Computed values

r²SCAN gives Ca4Ag5Au2 in P2/m a L* value of 84, a CIE a* of 1, a CIELAB b* (+ yellow, − blue) of 4 and a CIELAB chroma of 4.
Boltzmann equation in r²SCAN+rVV10, with Cu's mass set to 160 gives CuAlSnS4 in Imma (temperature: 300, mass of: Cu, mass: 160.0) a relative coherence contribution to the lattice thermal conductivity at 300 K (BTE, r2SCAN, one element's mass changed) of 5.11 %, a four-phonon contribution to the total scattering rate of heat-carrying phonons at 300 K with one element's mass modified (BTE, r2SCAN) of 8.6 %, a mean free path above which phonons carry half of the heat at 300 K (Boltzmann transport equation, r²SCAN, altered mass for one element) of 82.8 nm, a r2SCAN phonon thermal conductivity in the a direction at 300 K from Boltzmann transport theory with one element's mass artificially altered of 4.56 W/mK, a κ_l,b (300 K, BTE, r2SCAN, mass substitution on one element) of 4.94 W/mK and a c-axis lattice thermal conductivity at 300 K from the Boltzmann transport equation in r2SCAN with the atomic mass of one element altered of 4.66 W/mK.
PET-OMat-S (machine-learned potential) predicts that Sc2Pd11AuIn2 in I4/mmm has a second-order elastic constant C44 of 74.14 GPa, a Poisson's ratio ν_H in the Hill approximation of 0.338, a longitudinal wave velocity of the polycrystalline aggregate of 4.404 km/s, a polycrystalline shear wave velocity of 2.179 km/s and a Debye temperature Θ_D from the average sound velocity of 286.5 K.
r²SCAN gives ordered MgGeP1.5Sb0.5 in C2 (remark: without LO-TO splitting) a highest phonon wavenumber at q = 0 (without LO–TO splitting) of 375 cm^-1.
r²SCAN gives Mg2SbP3 in Cmc21 a B_0 of 58 GPa.
derived from harmonic phonons (r²SCAN, with PBEsol+U's Born charges) gives Ni2SiO4 spinel a r2SCAN harmonic volumetric specific heat at 298 K of 3.1 MJ/(m³·K).
r²SCAN gives Rh2IrTe6 in C2/m an imaginary dielectric function ε_2 (interband only) at 3 eV of 18 and an imaginary dielectric function ε_2 (interband only) at 5 eV of 7.0.
r²SCAN gives HfCoBN in P4/nmm a DOS at E_F of 0.47 per eV per atom.
PBEsol+DMFT predicts that Co3Al4 in I4/mmm ((001) in-plane biaxial strain of +1.5%) has a largest persistent d-electron local moment in the paramagnet of 0.539 μB, a maximum equal-time d-shell moment of 1.425 μB and a quasiparticle mass enhancement of 2.057.
r²SCAN+rVV10 gives Na6SrBr8 in Fm-3m an energy separation between the two highest valence bands of 0.00 eV.
r²SCAN gives PdCrO4 in Cmcm an electron density-of-states effective mass of 4.6 m_e, a N_c at 300 K of 2.5e+20 cm⁻³, a gap to the next-higher conduction band in the same spin channel of 0.00 eV, an effective mass of holes of 2.3 m_e, a m*_DOS,h of 2.8 m_e and a VB effective density of states at 300 K of 1.2e+20 cm⁻³.
r²SCAN+rVV10 gives a tetragonal TiAl(001)/tetragonal YSi2(001) junction an interface separation energy of 4.79 J/m², a shortest interatomic distance across the interface of 2.58 Å and a contact potential difference (CPD) of 0.24 eV.
r²SCAN+rVV10 gives Y2STeSe in Cm (remark: doubtful) a conduction-band effective mass of 0.64 m_e.
r²SCAN with HSE06 band edges gives P on Si's site in Mg2GeSiN4 in Pmn21 (in the growth that favours it most) a ΔE_f(q = +1) with the Fermi energy at the VBM of -1.45 eV and a ΔE_f(q = -1) with the Fermi energy at the VBM of 5.51 eV.
r²SCAN + SOC gives n-type carriers in BaPd in Cmcm (remark: The undoped crystal's own electrons and holes change the coefficient by 10 μV/K or more up to 10²⁰ per cm³ at 300 K, up to 10²⁰ at 600 K and up to 10²¹ at 900 K, and the second set's often at heavier doping and lower temperature too. Those values, of which some even have their sign reversed, hang on the overlap, and on giving electrons and holes the same relaxation time) a max. power factor/τ (T = 300 K) of 14 ×10¹⁰ W/(m K² s), a max. power factor/τ (T = 600 K) of 33 ×10¹⁰ W/(m K² s) and a max. power factor/τ (T = 900 K) of 44 ×10¹⁰ W/(m K² s).
HISS gives CsCl-type MnPd (remark: not the ground state) a net spin moment of 2.44 μB/atom.
r²SCAN shifted to the HSE06 gap gives Cs2Hg3F8 in C2/m a long-wavelength index of refraction of 1.56, a high-frequency dielectric constant ε_∞ of 2.42, a real refractive index (589 nm) of 1.58, a Δn (long-wavelength limit) of 0.028, a birefringence (λ = 589 nm) of 0.032 and an Abbe value of 41.
HSE predicts that C18H20N6O6 in P-1 has a theoretical E_gap of 4.02 eV.
GW (G0W0 from r²SCAN) predicts that KPrS2 in R-3m (remark: 4f levels left out) has a theoretical direct gap E_g^dir of 4.37 eV, a quasiparticle renormalization factor Z at the VBM of 0.77 and a QP weight at the CBM of 0.81.
r²SCAN predicts that the (001) ScPtZn surface in Cmcm (Zn-terminated, with ScPt beneath) has a WF of 4.09 eV.
r²SCAN predicts that orthorhombic BaSi2 in Pnma has a highest infrared-active longitudinal optical mode frequency of 506 cm^-1.
TPSS gives Ba4PTe2I in I4/mmm a theoretical E_gap of 0.90 eV.
r²SCAN predicts that Pt5Zn in C2/m has an elastic stiffness C46 of 13.4 GPa.
HSE predicts that LaPtAs in P-6m2 has a DOS within ~0.4 eV of E_F of 0.237 states/eV per atom.